Calculations on Rb₂Pt₃S₄ (space group Fmmm, #69) with r2SCAN + spin-orbit coupling yield an undoped electrical conductivity over relaxation time along the a axis at 900 K of 0.00081 ×10¹⁸ per Ω m s, an intrinsic σ/τ along b at 900 K of 0.00052 ×10¹⁸ per Ω m s and an undoped conductivity σ along lattice vector c divided by scattering time τ at 900 K of 0.00058 ×10¹⁸ per Ω m s.
With r2SCAN + spin-orbit coupling, we obtain for Hg₂GeSe₄ (space group I4̄, #82) (remark: The undoped crystal's own electrons and holes change the coefficient by 10 μV/K or more up to 10¹⁹ per cm³ at 900 K, and the second set's often at heavier doping and lower temperature too. Those values hang on the gap, and on giving electrons and holes the same relaxation time. r2SCAN usually makes a gap too narrow. HSE06 gives these bands a gap of 1.14 eV) an intrinsic conductivity normalised by the relaxation time τ at 600 K of 0.0040 ×10¹⁸ per Ω m s and an intrinsic conductivity normalised by the relaxation time τ at 900 K of 0.077 ×10¹⁸ per Ω m s.
With r2SCAN + spin-orbit coupling, we obtain for BaMgSnSb₂ (space group Cmc2₁, #36) (remark: The undoped crystal's own electrons and holes change the coefficient by 10 μV/K or more up to 10²¹ per cm³ at 300 K, up to 10²¹ at 600 K and up to 10²¹ at 900 K, and the second set's often at heavier doping and lower temperature too. Those values, of which some even have their sign reversed, hang on the overlap, and on giving electrons and holes the same relaxation time. r2SCAN can close a real gap. HSE06 gives these bands no gap) an intrinsic conductivity normalised by the relaxation time τ at 300 K of 38 ×10¹⁸ per Ω m s, an intrinsic conductivity normalised by the relaxation time τ at 600 K of 40 ×10¹⁸ per Ω m s and an intrinsic conductivity normalised by the relaxation time τ at 900 K of 41 ×10¹⁸ per Ω m s.
With HSE06 + spin-orbit coupling, we obtain for Cu₂SiTe₂Se (space group Cmc2₁, #36) an undoped electrical conductivity over relaxation time along the a axis at 600 K of 0.00066 ×10¹⁸ per Ω m s, an undoped electrical conductivity over relaxation time along the a axis at 900 K of 0.024 ×10¹⁸ per Ω m s, an intrinsic σ/τ along b at 600 K of 0.00086 ×10¹⁸ per Ω m s, an intrinsic σ/τ along b at 900 K of 0.034 ×10¹⁸ per Ω m s, an undoped conductivity σ along lattice vector c divided by scattering time τ at 600 K of 0.0012 ×10¹⁸ per Ω m s and an undoped conductivity σ along lattice vector c divided by scattering time τ at 900 K of 0.048 ×10¹⁸ per Ω m s.
With r2SCAN + spin-orbit coupling, we obtain for Ag₂SnTeS₂ (space group Imm2, #44) (remark: The undoped crystal's own electrons and holes change the coefficient by 10 μV/K or more up to 10¹⁹ per cm³ at 600 K and up to 10¹⁹ at 900 K, and the second set's often at heavier doping and lower temperature too. Those values, of which some even have their sign reversed, hang on the gap, and on giving electrons and holes the same relaxation time. r2SCAN usually makes a gap too narrow. HSE06 gives these bands a gap of 0.94 eV) an undoped electrical conductivity over relaxation time along the a axis at 300 K of 0.0016 ×10¹⁸ per Ω m s, an undoped electrical conductivity over relaxation time along the a axis at 600 K of 0.16 ×10¹⁸ per Ω m s, an undoped electrical conductivity over relaxation time along the a axis at 900 K of 0.90 ×10¹⁸ per Ω m s, an intrinsic σ/τ along b at 300 K of 0.00060 ×10¹⁸ per Ω m s, an intrinsic σ/τ along b at 600 K of 0.059 ×10¹⁸ per Ω m s and an intrinsic σ/τ along b at 900 K of 0.31 ×10¹⁸ per Ω m s.
Calculations on Pt2TeSe3 (space group C2/m) with r2SCAN + spin-orbit coupling (remark: The undoped crystal's own electrons and holes change the coefficient by 10 μV/K or more up to 10²⁰ per cm³ at 300 K, up to 10²⁰ at 600 K and up to 10²¹ at 900 K, and the second set's often at heavier doping and lower temperature too. Those values, of which some even have their sign reversed, hang on the gap, and on giving electrons and holes the same relaxation time. r2SCAN usually makes a gap too narrow. HSE06 gives these bands a gap of 0.30 eV) yield an intrinsic conductivity normalised by the relaxation time τ at 300 K of 0.82 ×10¹⁸ per Ω m s, an intrinsic conductivity normalised by the relaxation time τ at 600 K of 4.4 ×10¹⁸ per Ω m s and an intrinsic conductivity normalised by the relaxation time τ at 900 K of 9.7 ×10¹⁸ per Ω m s.
With r2SCAN + spin-orbit coupling, we obtain for hexagonal CuS (remark: The undoped crystal's own electrons and holes change the coefficient by 10 μV/K or more up to 10²¹ per cm³ at 300 K, up to 10²¹ at 600 K and up to 10²¹ at 900 K, and the second set's often at heavier doping and lower temperature too. Those values hang on the overlap, and on giving electrons and holes the same relaxation time. r2SCAN can close a real gap. HSE06 gives these bands no gap) an undoped electrical conductivity over relaxation time along the a axis at 300 K of 330 ×10¹⁸ per Ω m s, an undoped electrical conductivity over relaxation time along the a axis at 600 K of 330 ×10¹⁸ per Ω m s, an undoped electrical conductivity over relaxation time along the a axis at 900 K of 330 ×10¹⁸ per Ω m s, an undoped conductivity σ along lattice vector c divided by scattering time τ at 300 K of 40 ×10¹⁸ per Ω m s, an undoped conductivity σ along lattice vector c divided by scattering time τ at 600 K of 40 ×10¹⁸ per Ω m s and an undoped conductivity σ along lattice vector c divided by scattering time τ at 900 K of 41 ×10¹⁸ per Ω m s.
With HSE06 + spin-orbit coupling, we obtain for Cu2MgTiSe4 (space group I-42m) an intrinsic conductivity normalised by the relaxation time τ at 900 K of 0.00028 ×10¹⁸ per Ω m s.
Calculations on Ag3InGa2Se6 (space group I-4) with HSE06 + spin-orbit coupling yield an intrinsic conductivity normalised by the relaxation time τ at 900 K of 0.0027 ×10¹⁸ per Ω m s.
With r2SCAN + spin-orbit coupling, we obtain for YSe₂ (space group P2₁/c, #14) (remark: The undoped crystal's own electrons and holes change the coefficient by 10 μV/K or more up to 10¹⁹ per cm³ at 600 K and up to 10¹⁹ at 900 K, and the second set's often at heavier doping and lower temperature too. Those values hang on the gap, and on giving electrons and holes the same relaxation time. r2SCAN usually makes a gap too narrow. HSE06 gives these bands a gap of 0.54 eV) an intrinsic conductivity normalised by the relaxation time τ at 300 K of 0.024 ×10¹⁸ per Ω m s, an intrinsic conductivity normalised by the relaxation time τ at 600 K of 0.80 ×10¹⁸ per Ω m s and an intrinsic conductivity normalised by the relaxation time τ at 900 K of 3.0 ×10¹⁸ per Ω m s.
Calculations on CaSb₂Te₄ (space group R3̄m, #166) with r2SCAN + spin-orbit coupling (remark: The undoped crystal's own electrons and holes change the coefficient by 10 μV/K or more up to 10¹⁸ per cm³ at 600 K and up to 10¹⁹ at 900 K, and the second set's often at heavier doping and lower temperature too. Those values, of which some even have their sign reversed, hang on the gap, and on giving electrons and holes the same relaxation time. r2SCAN usually makes a gap too narrow. HSE06 gives these bands a gap of 0.53 eV) yield an undoped electrical conductivity over relaxation time along the a axis at 300 K of 0.0011 ×10¹⁸ per Ω m s, an undoped electrical conductivity over relaxation time along the a axis at 600 K of 0.10 ×10¹⁸ per Ω m s, an undoped electrical conductivity over relaxation time along the a axis at 900 K of 0.57 ×10¹⁸ per Ω m s, an undoped conductivity σ along lattice vector c divided by scattering time τ at 300 K of 0.00022 ×10¹⁸ per Ω m s and an undoped conductivity σ along lattice vector c divided by scattering time τ at 600 K of 0.018 ×10¹⁸ per Ω m s.
With r2SCAN + spin-orbit coupling, we obtain for La3Ge3Cl2 (space group C2/m) (remark: The undoped crystal's own electrons and holes change the coefficient by 10 μV/K or more up to 10²¹ per cm³ at 300 K, up to 10²¹ at 600 K and up to 10²¹ at 900 K, and the second set's often at heavier doping and lower temperature too. Those values, of which some even have their sign reversed, hang on the overlap, and on giving electrons and holes the same relaxation time. r2SCAN can close a real gap. HSE06 gives these bands no gap) an intrinsic conductivity normalised by the relaxation time τ at 300 K of 69 ×10¹⁸ per Ω m s, an intrinsic conductivity normalised by the relaxation time τ at 600 K of 68 ×10¹⁸ per Ω m s and an intrinsic conductivity normalised by the relaxation time τ at 900 K of 67 ×10¹⁸ per Ω m s.